Q: What does r2SCAN+U+rVV10 give for chromium(III) oxychloride (CrOCl) [Pmmn]?
A: The m*_h,b is 0.58 m_0, the hole effective mass along the c axis is 2.3 m_0 and the a-axis hole effective mass is 2.7 m_0.

Task: estimate the r2SCAN+U result for MgTi2Si4O12 [P1].
Answer: m_h* (2° from c) 36 m_0

Q: What does r2SCAN+rVV10 give for C10H18N4O3 [Cmcm]?
A: The a-axis hole effective mass is 0.79 m_0 and the m*_h,b is 24 m_0.

Q: What does r2SCAN meta-GGA give for AgBiOSe [Pca21]?
A: The a-axis hole effective mass is 0.36 m_0, the hole effective mass along the c axis is 1.1 m_0 and the m*_h,b is 1.3 m_0.